Within PET-OMAD-S (machine-learned potential), AlGaN2 (Pmc21, orthorhombic) is found to have a cell volume V of 87.38 Å³ and a number of formula units Z of 2.
YSbSe (I4/mmm) was studied in SevenNet-0 (machine-learned potential), where its unit cell volume equals 311.8 Å³ and its number of formula units Z equals 4.
PdKRbBr4 (Pmmm, orthorhombic) was studied in PET-MAD-S 1.6 (machine-learned potential), where its conventional cell volume (Z = 1) equals 250.3 Å³.
ZnCa2O3 (Cmc21, orthorhombic) was studied in r2SCAN, where its volume of the conventional unit cell equals 352.1 Å³ and its number of formula units Z equals 4.
NpCoBaO5 (C2/c, monoclinic) was studied in r2SCAN+U, where its unit cell volume (Z = 4) equals 517.1 Å³ and its volume per atom equals 16.16 Å³.
ThTl2F6 (P-62m) was studied in r2SCAN, where its conventional cell volume equals 157.1 Å³ and its number of atoms in the cell equals 9.
Within r2SCAN, Sr2Rh2Cu15 (R-3m) is found to have a unit cell volume (hexagonal axes, Z = 3) of 809.4 Å³.
UK2Te3O12 (R-3m, rhombohedral) was studied in r2SCAN, where its unit-cell volume (hexagonal axes) equals 880.7 Å³, its number of atoms in the cell equals 54 and its volume per atom equals 16.31 Å³.
ZrScCuS4 (Imma, orthorhombic) was studied in r2SCAN, where its conventional cell volume equals 566.4 Å³ and its number of formula units Z equals 4.
Within r2SCAN+rVV10, C16H20S2 (P-1, triclinic) is found to have a cell volume (Z = 1) of 343.1 Å³.
CoMn5P5 (Cmc21, orthorhombic) was studied in r2SCAN+rVV10, where its cell volume V (Z = 4) equals 591.4 Å³.
Within r2SCAN+rVV10, Lu2SrO2F4 (P-3m1, trigonal) is found to have a unit cell volume (9 atoms) of 119.7 Å³ and a volume per atom of 13.30 Å³.
Within LDA, rock-salt SnSe (Fm-3m) is found to have a unit cell volume of 204.7 Å³ and a number of atoms in the cell of 8.
Within HISS, Au2SrGeS2Se2 (C2, monoclinic) is found to have a cell volume (Z = 2) of 426.3 Å³ and a volume per atom of 26.64 Å³.
Within MACE-MPA-0 (machine-learned potential), SnTi2Sr3O9 (P-3m1, trigonal) is found to have a cell volume (15 atoms) of 191.1 Å³ and a volume per atom of 12.74 Å³.
SbTaN2O (Fmmm, orthorhombic) was studied in MACE-MPA-0 (machine-learned potential), where its volume of the conventional unit cell equals 529.6 Å³ and its number of atoms in the cell equals 40.
Within LDA, V2NbHfN4 (P3m1, trigonal) is found to have a unit cell volume (Z = 1) of 76.29 Å³.
Within r2SCAN, RuNF2 (C2221, orthorhombic) is found to have a volume of the conventional unit cell of 187.8 Å³, a number of atoms in the cell of 16 and a volume per atom of 11.74 Å³.
Al2AuPd2 (P4/mbm, tetragonal) was studied in r2SCAN, where its conventional cell volume equals 152.4 Å³, its number of atoms in the cell equals 10 and its volume per atom equals 15.24 Å³.
Within revPBE, Co9RhIr2 (P-62m, hexagonal) is found to have a cell volume V of 147.7 Å³ and a number of formula units Z of 1.
cristobalite-type BPO4 (I-4) was studied in PBEsol, where its cell volume V equals 128.3 Å³, its number of atoms in the cell equals 12 and its volume per atom equals 10.69 Å³.
Within PET-OMat-S (machine-learned potential), Sn3MgO4 (Pm, monoclinic) is found to have a volume of the unit cell of 162.4 Å³ and a number of formula units Z of 1.
AlLa2Si2 (Immm, orthorhombic) was studied in r2SCAN, where its unit-cell volume equals 235.8 Å³ and its number of formula units Z equals 2.
Cu3O (I-4m2, tetragonal) was studied in r2SCAN, where its unit cell volume (Z = 12) equals 580.3 Å³.
Within PBE, K2LiScH6 (Fm-3m) is found to have a volume of the unit cell (40 atoms) of 568.0 Å³ and a volume per atom of 14.20 Å³.
Within r2SCAN+rVV10, Li2RbPTe4 (I-42m, tetragonal) is found to have a unit-cell volume (Z = 2) of 511.8 Å³.
Pd5InP (P4/mmm) was studied in PET-OMat-S (machine-learned potential), where its unit-cell volume (Z = 1) equals 111.4 Å³.
HfTlAg3S4 (P-43m, cubic) was studied in PBEsol, where its cell volume equals 233.2 Å³, its number of atoms in the cell equals 9 and its volume per atom equals 25.91 Å³.
Within LDA, Al2S3 (I41md, tetragonal) is found to have a unit cell volume (Z = 4) of 455.8 Å³.
Within r2SCAN, LaBaGe2 (Pmmn, orthorhombic) is found to have a cell volume V of 238.8 Å³ and a number of formula units Z of 2.
Within r2SCAN, NiSi35C36 (P3m1, trigonal) is found to have a unit cell volume (72 atoms) of 745.9 Å³.
AgMgYP2 (P3m1, trigonal) was studied in r2SCAN+rVV10, where its cell volume V (5 atoms) equals 100.6 Å³.